DFT results

Q: What does r²SCAN+rVV10 give for La₃PtTe₂ in I4/mmm?
A: The energy above the hull (EAH) is 71 meV per atom, the cohesive energy (E_coh) is 5.54 eV per atom, the density of states at the Fermi energy is 0.97 per eV per atom, the unrenormalized Sommerfeld coefficient γ_0 is 13.68 mJ/(mol K²), the theoretical density is 7.47 g/cm^3 and the SOC-corrected formation energy is -1.558 eV per atom.